Computed values

Crystal & Symmetry & Method & Cell volume V [Å³] & Number of atoms in the cell & Volume per atom [Å³] \\
\hline
hexagonal Pr$_3$Ga$_3$Ge$_2$O$_{10}$S$_3$ & P$\bar{6}$2c, #190 & BEEF-vdW & 679.6 & 42 & 16.18 \\